Calculated properties

- V10Fe (C2/m): r2SCAN intraband plasma frequency 4.26 eV, r.m.s. Fermi speed 2.85 ×10⁵ m/s, resistivity–mean free path product (ρλ) 8.73 ×10⁻¹⁶ Ω m², lowest free-carrier plasma energy 4.01 eV, maximum plasma energy ħω_p 4.49 eV, ρλ along the most favorable axis 7.77 ×10⁻¹⁶ Ω m²
- TiNiCu (Pnma): r2SCAN intraband plasma frequency 3.81 eV, r.m.s. Fermi speed 4.23 ×10⁵ m/s, resistivity–mean free path product (ρλ) 15.1 ×10⁻¹⁶ Ω m², lowest free-carrier plasma energy 3.16 eV, maximum plasma energy ħω_p 4.16 eV, ρλ along the most favorable axis 12.7 ×10⁻¹⁶ Ω m²
- Sr3Mg7Ge4 (C2/m): r2SCAN intraband plasma frequency 2.02 eV, r.m.s. Fermi speed 3.64 ×10⁵ m/s, resistivity–mean free path product (ρλ) 46.8 ×10⁻¹⁶ Ω m², lowest free-carrier plasma energy 1.72 eV, maximum plasma energy ħω_p 2.31 eV, ρλ along the most favorable axis 39.4 ×10⁻¹⁶ Ω m²
- LaPd4In2Sn (R-3m): r2SCAN intraband plasma frequency 5.20 eV, r.m.s. Fermi speed 6.33 ×10⁵ m/s, resistivity–mean free path product (ρλ) 12.7 ×10⁻¹⁶ Ω m², lowest free-carrier plasma energy 3.98 eV, maximum plasma energy ħω_p 5.71 eV, ρλ along the most favorable axis 10.9 ×10⁻¹⁶ Ω m²
- ZrPd9Bi2 (P4/mmm): r2SCAN intraband plasma frequency 3.07 eV, r.m.s. Fermi speed 3.05 ×10⁵ m/s, resistivity–mean free path product (ρλ) 17.7 ×10⁻¹⁶ Ω m², lowest free-carrier plasma energy 2.41 eV, maximum plasma energy ħω_p 3.36 eV, ρλ along the most favorable axis 15.0 ×10⁻¹⁶ Ω m²
- Ni9RuGa2 (P4/mmm): r2SCAN intraband plasma frequency 4.37 eV, r.m.s. Fermi speed 3.45 ×10⁵ m/s, resistivity–mean free path product (ρλ) 11.0 ×10⁻¹⁶ Ω m², lowest free-carrier plasma energy 4.24 eV, maximum plasma energy ħω_p 4.43 eV, ρλ along the most favorable axis 10.4 ×10⁻¹⁶ Ω m²
- La2Rh3As (R-3m): r2SCAN intraband plasma frequency 4.11 eV, r.m.s. Fermi speed 4.29 ×10⁵ m/s, resistivity–mean free path product (ρλ) 14.5 ×10⁻¹⁶ Ω m², lowest free-carrier plasma energy 3.44 eV, maximum plasma energy ħω_p 5.19 eV, ρλ along the most favorable axis 9.71 ×10⁻¹⁶ Ω m²
- Sc2ZnAl9 (P4/mmm): r2SCAN intraband plasma frequency 5.31 eV, r.m.s. Fermi speed 6.44 ×10⁵ m/s, resistivity–mean free path product (ρλ) 13.0 ×10⁻¹⁶ Ω m², lowest free-carrier plasma energy 4.02 eV, maximum plasma energy ħω_p 5.85 eV, ρλ along the most favorable axis 10.9 ×10⁻¹⁶ Ω m²
- ThBi2 (P4/nmm): r2SCAN+rVV10 intraband plasma frequency 4.55 eV, r.m.s. Fermi speed 8.74 ×10⁵ m/s, resistivity–mean free path product (ρλ) 22.7 ×10⁻¹⁶ Ω m², lowest free-carrier plasma energy 2.98 eV, maximum plasma energy ħω_p 5.17 eV, ρλ along the most favorable axis 18.3 ×10⁻¹⁶ Ω m²
- Ta2AlC MAX phase (P63/mmc): r2SCAN intraband plasma frequency 5.01 eV, r.m.s. Fermi speed 6.67 ×10⁵ m/s, resistivity–mean free path product (ρλ) 13.9 ×10⁻¹⁶ Ω m², lowest free-carrier plasma energy 2.45 eV, maximum plasma energy ħω_p 5.89 eV, ρλ along the most favorable axis 10.3 ×10⁻¹⁶ Ω m²
- Ba2Sr3In2 (C2/m): r2SCAN intraband plasma frequency 1.15 eV, r.m.s. Fermi speed 2.31 ×10⁵ m/s, resistivity–mean free path product (ρλ) 95.7 ×10⁻¹⁶ Ω m², lowest free-carrier plasma energy 1.02 eV, maximum plasma energy ħω_p 1.23 eV, ρλ along the most favorable axis 83.3 ×10⁻¹⁶ Ω m²
- Ba5P5Br3 (C2/m): r2SCAN+rVV10 intraband plasma frequency 1.32 eV, r.m.s. Fermi speed 4.08 ×10⁵ m/s, resistivity–mean free path product (ρλ) 117 ×10⁻¹⁶ Ω m², lowest free-carrier plasma energy 0.05 eV, maximum plasma energy ħω_p 2.19 eV, ρλ along the most favorable axis 42.6 ×10⁻¹⁶ Ω m²
- Ba3Pd7Ga2 (R-3m): r2SCAN intraband plasma frequency 2.94 eV, r.m.s. Fermi speed 4.57 ×10⁵ m/s, resistivity–mean free path product (ρλ) 27.3 ×10⁻¹⁶ Ω m², lowest free-carrier plasma energy 2.43 eV, maximum plasma energy ħω_p 3.75 eV, ρλ along the most favorable axis 17.9 ×10⁻¹⁶ Ω m²
- Hf2Ag3In2 (C2/m): r2SCAN intraband plasma frequency 3.54 eV, r.m.s. Fermi speed 4.11 ×10⁵ m/s, resistivity–mean free path product (ρλ) 17.9 ×10⁻¹⁶ Ω m², lowest free-carrier plasma energy 3.20 eV, maximum plasma energy ħω_p 3.79 eV, ρλ along the most favorable axis 14.9 ×10⁻¹⁶ Ω m²
- Hf4NiC2 (Cmcm): r2SCAN intraband plasma frequency 3.22 eV, r.m.s. Fermi speed 3.91 ×10⁵ m/s, resistivity–mean free path product (ρλ) 19.3 ×10⁻¹⁶ Ω m², lowest free-carrier plasma energy 1.64 eV, maximum plasma energy ħω_p 4.77 eV, ρλ along the most favorable axis 9.32 ×10⁻¹⁶ Ω m²
- ScHf3P4 (P2/c): r2SCAN intraband plasma frequency 5.04 eV, r.m.s. Fermi speed 6.97 ×10⁵ m/s, resistivity–mean free path product (ρλ) 14.6 ×10⁻¹⁶ Ω m², lowest free-carrier plasma energy 4.47 eV, maximum plasma energy ħω_p 5.36 eV, ρλ along the most favorable axis 13.3 ×10⁻¹⁶ Ω m²
- Ag5AuTe4 (C2/m): r2SCAN+rVV10 intraband plasma frequency 2.43 eV, r.m.s. Fermi speed 4.41 ×10⁵ m/s, resistivity–mean free path product (ρλ) 39.1 ×10⁻¹⁶ Ω m², lowest free-carrier plasma energy 0.80 eV, maximum plasma energy ħω_p 2.95 eV, ρλ along the most favorable axis 26.3 ×10⁻¹⁶ Ω m²
- SrNi2Sn2 (C2/m): r2SCAN intraband plasma frequency 4.28 eV, r.m.s. Fermi speed 5.32 ×10⁵ m/s, resistivity–mean free path product (ρλ) 15.4 ×10⁻¹⁶ Ω m², lowest free-carrier plasma energy 4.07 eV, maximum plasma energy ħω_p 4.42 eV, ρλ along the most favorable axis 13.7 ×10⁻¹⁶ Ω m²
- Rh3SnH (Pm-3m): r2SCAN intraband plasma frequency 4.01 eV, r.m.s. Fermi speed 3.87 ×10⁵ m/s, resistivity–mean free path product (ρλ) 12.4 ×10⁻¹⁶ Ω m²
- NaSnS2 (R-3m): r2SCAN intraband plasma frequency 3.06 eV, r.m.s. Fermi speed 3.66 ×10⁵ m/s, resistivity–mean free path product (ρλ) 20.7 ×10⁻¹⁶ Ω m², lowest free-carrier plasma energy 2.03 eV, maximum plasma energy ħω_p 3.46 eV, ρλ along the most favorable axis 16.6 ×10⁻¹⁶ Ω m²
- AgZn3 (Pmmn): r2SCAN intraband plasma frequency 8.30 eV, r.m.s. Fermi speed 13.4 ×10⁵ m/s, resistivity–mean free path product (ρλ) 9.87 ×10⁻¹⁶ Ω m², lowest free-carrier plasma energy 7.59 eV, maximum plasma energy ħω_p 8.83 eV, ρλ along the most favorable axis 9.24 ×10⁻¹⁶ Ω m²
- Pd2PtAs (Cmcm): r2SCAN intraband plasma frequency 4.69 eV, r.m.s. Fermi speed 5.93 ×10⁵ m/s, resistivity–mean free path product (ρλ) 14.0 ×10⁻¹⁶ Ω m², lowest free-carrier plasma energy 3.96 eV, maximum plasma energy ħω_p 5.61 eV, ρλ along the most favorable axis 9.91 ×10⁻¹⁶ Ω m²
- TiPd3 (P6_3/mmc): r2SCAN intraband plasma frequency 2.81 eV, r.m.s. Fermi speed 2.84 ×10⁵ m/s, resistivity–mean free path product (ρλ) 24.7 ×10⁻¹⁶ Ω m², lowest free-carrier plasma energy 2.69 eV, maximum plasma energy ħω_p 3.04 eV, ρλ along the most favorable axis 15.7 ×10⁻¹⁶ Ω m²
- MnCoNiSi (F-43m): r2SCAN intraband plasma frequency 6.05 eV, r.m.s. Fermi speed 6.86 ×10⁵ m/s, resistivity–mean free path product (ρλ) 11.9 ×10⁻¹⁶ Ω m², degree of spin polarization of the current 96 %
- MgNi3In2 (Cmmm): r2SCAN intraband plasma frequency 5.79 eV, r.m.s. Fermi speed 6.16 ×10⁵ m/s, resistivity–mean free path product (ρλ) 9.30 ×10⁻¹⁶ Ω m², lowest free-carrier plasma energy 5.57 eV, maximum plasma energy ħω_p 5.98 eV, ρλ along the most favorable axis 9.01 ×10⁻¹⁶ Ω m²
- Y2UAs3 (I4/mmm): r2SCAN intraband plasma frequency 2.30 eV, r.m.s. Fermi speed 4.10 ×10⁵ m/s, resistivity–mean free path product (ρλ) 44.6 ×10⁻¹⁶ Ω m², lowest free-carrier plasma energy 1.90 eV, maximum plasma energy ħω_p 2.47 eV, ρλ along the most favorable axis 39.6 ×10⁻¹⁶ Ω m²
- Ni12InSb3 (P4/mmm): r2SCAN intraband plasma frequency 2.70 eV, r.m.s. Fermi speed 2.53 ×10⁵ m/s, resistivity–mean free path product (ρλ) 18.6 ×10⁻¹⁶ Ω m², lowest free-carrier plasma energy 2.08 eV, maximum plasma energy ħω_p 2.96 eV, ρλ along the most favorable axis 15.4 ×10⁻¹⁶ Ω m²
- Gd2FeCoSi2 (P-4m2): r2SCAN intraband plasma frequency 3.15 eV, r.m.s. Fermi speed 3.16 ×10⁵ m/s, resistivity–mean free path product (ρλ) 16.4 ×10⁻¹⁶ Ω m², lowest free-carrier plasma energy 2.48 eV, maximum plasma energy ħω_p 3.44 eV, ρλ along the most favorable axis 14.0 ×10⁻¹⁶ Ω m²
- Ca6PdZn2 (Immm): r2SCAN intraband plasma frequency 2.36 eV, r.m.s. Fermi speed 2.80 ×10⁵ m/s, resistivity–mean free path product (ρλ) 27.9 ×10⁻¹⁶ Ω m², lowest free-carrier plasma energy 2.13 eV, maximum plasma energy ħω_p 2.64 eV, ρλ along the most favorable axis 25.9 ×10⁻¹⁶ Ω m²
- Sc6CuAu5 (Cmmm): r2SCAN intraband plasma frequency 4.43 eV, r.m.s. Fermi speed 4.88 ×10⁵ m/s, resistivity–mean free path product (ρλ) 12.9 ×10⁻¹⁶ Ω m², lowest free-carrier plasma energy 4.12 eV, maximum plasma energy ħω_p 4.83 eV, ρλ along the most favorable axis 11.4 ×10⁻¹⁶ Ω m²
- ordered SrNi2Sb0.5As1.5 (P-4m2): r2SCAN intraband plasma frequency 3.59 eV, r.m.s. Fermi speed 3.76 ×10⁵ m/s, resistivity–mean free path product (ρλ) 15.8 ×10⁻¹⁶ Ω m², lowest free-carrier plasma energy 2.29 eV, maximum plasma energy ħω_p 4.09 eV, ρλ along the most favorable axis 12.5 ×10⁻¹⁶ Ω m²
- ZrIr2In7 (I4/mmm): r2SCAN intraband plasma frequency 4.47 eV, r.m.s. Fermi speed 7.61 ×10⁵ m/s, resistivity–mean free path product (ρλ) 19.7 ×10⁻¹⁶ Ω m², lowest free-carrier plasma energy 3.37 eV, maximum plasma energy ħω_p 4.93 eV, ρλ along the most favorable axis 16.4 ×10⁻¹⁶ Ω m²